| compound | symmetry | method | result |
|---|---|---|---|
| PbTiO3 | I4/mcm | MACE-MPA-0+D3(BJ) (machine-learned potential) | volume of the unit cell 246.3 Å³; number of atoms in the cell 20 |
| Be2SnGeP4 | I-4 | PET-OMAD-S (machine-learned potential) | conventional cell volume 294.2 Å³; number of formula units Z 2 |
| HfSiW | Pnma | r²SCAN | unit-cell volume 197.3 Å³; number of formula units Z 4 |
| AuITe$_{2}$ | Pmma | r²SCAN | conventional cell volume 255.4 Å³; number of formula units Z 2 |
| AlReSi | P4/nmm | r2SCAN-L | conventional cell volume (6 atoms) 81.29 Å³; volume per atom 13.55 Å³ |
| SrCa2(PO4)2 | R-3m | r²SCAN | conventional cell volume (hexagonal axes) 459.8 Å³; number of formula units Z 3 |
| LuNiP$_{2}$ | P4/nmm | HSE | unit cell volume (8 atoms) 124.6 Å³; volume per atom 15.57 Å³ |
| Hf$_{2}$La$_{2}$O$_{7}$ | Cmc2$_{1}$ | GGA-PBEsol | unit cell volume (44 atoms) 627.8 Å³ |
| PbSeSnTe | Pmc2$_{1}$ | rVV10 | unit-cell volume (8 atoms) 258.5 Å³ |
| B$_{4}$Os$_{5}$W$_{2}$ | R$\bar{3}$m | GGA-PBE | volume of the unit cell (hexagonal axes) 391.4 Å³; number of atoms in the cell 33 |
| ZnBeSi2O6 | Ibam | r²SCAN | volume of the unit cell 488.4 Å³; number of formula units Z 4 |
| GaKS$_{4}$Si | I$\bar{4}$ | r2SCAN+D3(BJ) | conventional cell volume (Z = 2) 339.4 Å³ |
| LaO$_{6}$Ra$_{2}$Sb | R$\bar{3}$ | r²SCAN | volume of the conventional unit cell (hexagonal axes, 30 atoms) 499.8 Å³; volume per atom 16.66 Å³ |
| PtY$_{3}$Zn$_{2}$ | P4/mmm | r2SCAN+D3(BJ)-ATM | cell volume V (Z = 1) 130.6 Å³ |
| CuInY$_{2}$ | Fm$\bar{3}$m | HSE | volume of the conventional unit cell (16 atoms) 390.9 Å³; volume per atom 24.43 Å³ |
| Ca$_{2}$CuN | Cmcm | r²SCAN | unit cell volume 305.4 Å³; number of formula units Z 4 |
| orthorhombic AlPdY | - | r²SCAN | unit cell volume (12 atoms) 237.7 Å³ |
| F$_{3}$NZn$_{3}$ | Pm$\bar{3}$m | vdW-DF3-opt2 | unit-cell volume 77.66 Å³; number of formula units Z 1 |
| rutile MgF2 | P42/mnm | r²SCAN | volume of the unit cell 64.36 Å³; number of atoms in the cell 6; volume per atom 10.73 Å³ |
| LaN$_{3}$SrTi | C2/c | r²SCAN | cell volume V (48 atoms) 796.8 Å³ |
| Rb3Tl3HgCl8 | R-3m | r2SCAN+rVV10 | volume of the conventional unit cell (hexagonal axes) 1564 Å³; number of formula units Z 3 |
| Sb$_{2}$Te$_{3}$ | C2/c | r2SCAN+D3(BJ) | cell volume V 625.7 Å³; number of atoms in the cell 20 |
| Mg2TaON2 | P-3m1 | r²SCAN | conventional cell volume 60.30 Å³; number of formula units Z 1 |
| Nb2WReSe8 | Pmm2 | r2SCAN+rVV10 | volume of the conventional unit cell 254.9 Å³; number of atoms in the cell 12; volume per atom 21.24 Å³ |
| Ca2HfGeO6 | R3 | r²SCAN | volume of the unit cell (hexagonal axes, 30 atoms) 375.0 Å³; volume per atom 12.50 Å³ |
| AlSn$_{3}$Ti$_{5}$ | P6$_{3}$/mcm | r²SCAN | volume of the unit cell 326.9 Å³; number of atoms in the cell 18 |
| Ca2Sb2O7 | C2/m | DFT-LDA | conventional cell volume 348.3 Å³; number of atoms in the cell 22; volume per atom 15.83 Å³ |
| scheelite-type O$_{4}$VY | I4$_{1}$/a | HSE | cell volume (24 atoms) 282.1 Å³ |
| In2CdF4 | I4/mmm | DFT-LDA | unit cell volume (Z = 2) 217.0 Å³; volume per atom 15.50 Å³ |
| CS$_{2}$ | Pnma | rVV10 | volume of the unit cell (12 atoms) 299.9 Å³; volume per atom 24.99 Å³ |
| Mg30CoMnO32 | P4/mmm | r2SCAN+U | unit-cell volume (Z = 1) 599.0 Å³; volume per atom 9.360 Å³ |
| La$_{2}$O$_{5}$Pt | P2$_{1}$ | r²SCAN | volume of the conventional unit cell (Z = 4) 431.7 Å³; volume per atom 13.49 Å³ |